First-principles data

C14H14N4O4 [P-1, triclinic], (001) biaxial strain, ε∥ = +3%, ε⊥ = 0 by rVV10 (remark: doubtful) → electron effective mass 3.77 m_e
CdMg2Zn2S2Te3 [Cm, monoclinic] by r2SCAN meta-GGA → electron effective mass 0.18 m_e